| Formula | Symmetry | Functional | Result |
|---|---|---|---|
| GaTeI | Pnma, No. 62 | r2SCAN+D4, averaged at 300 K | avg. mh* 0.88 m_0 |
| BaAu2GeSe4 | P-421c | r2SCAN+rVV10, averaged at 300 K | avg. mh* 1.46 m_0 |
| CdAl₂Te₄ | P-3m1, No. 164 | r2SCAN, averaged at 300 K | avg. mh* 0.81 m_0 |
| ZnGaSnP3 | Cm | a calculation of effective masses (r2SCAN on HSE06's structure, without spin-orbit coupling) | avg. mh* 0.36 m_0; electron DOS mass 0.45 m_0; electron effective mass in the lightest direction 0.15 m_0; effective electron mass mn* in the direction of largest mass 0.50 m_0; CB to CB+1 separation ΔE at the CBM k-point 0.37 eV; density of states effective mass of holes mdh 0.68 m_0 |
| BeSi₂CN₂ | Cm, No. 8 | r2SCAN, averaged at 300 K | avg. mh* 0.71 m_0 |
| 2H-LiNbS₂ | P6₃/mmc, No. 194 | r2SCAN+D4, averaged at 300 K | avg. mh* 0.57 m_0 |
| MgCd₂As₂ | P-3m1, No. 164 | r2SCAN, averaged at 300 K | avg. mh* 0.55 m_0 |
| CsCu₂Cl₃ | Cmcm, No. 63 | r2SCAN+rVV10, averaged at 300 K | avg. mh* 16.65 m_0 |
| TiGeSi₂O₈ | P-4m2, No. 115 | r2SCAN+rVV10, averaged at 300 K | avg. mh* 3.99 m_0 |
| Cu₂MgTe₂ | P-3m1, No. 164 | r2SCAN+rVV10, averaged at 300 K | avg. mh* 1.07 m_0 |
| Li₂ThAs₂ | P-3m1, No. 164 | a calculation of effective masses (r2SCAN on HSE06's structure, without spin-orbit coupling) | avg. mh* 0.73 m_0; electron DOS mass 1.99 m_0; electron effective mass in the lightest direction 0.60 m_0; effective electron mass mn* in the direction of largest mass 0.95 m_0; CB to CB+1 separation ΔE at the CBM k-point 1.06 eV; density of states effective mass of holes mdh 1.88 m_0 |
| BaCd2P2 | P-3m1 | r2SCAN+rVV10, averaged at 300 K | avg. mh* 0.41 m_0 |